DFT results

Task: estimate the PBE result for K<sub>3</sub>ScF<sub>2</sub>Cl<sub>4</sub> (I4/mmm).
Answer: cell volume V 745.0 Å³ and number of atoms in the cell 20

Task: estimate the r²SCAN result for In<sub>2</sub>AlPAs<sub>2</sub> (P3m1).
Answer: cell volume V 153.8 Å³ and number of atoms in the cell 6

Task: estimate the r²SCAN result for ZrRhGa (P-62m).
Answer: cell volume V (Z = 3) 152.4 Å³ and volume per atom 16.93 Å³

Q: What does SevenNet-l3i5 (machine-learned potential) give for ZrBrCl (P4/nmm)?
A: The cell volume V is 149.5 Å³ and the number of atoms in the cell is 6.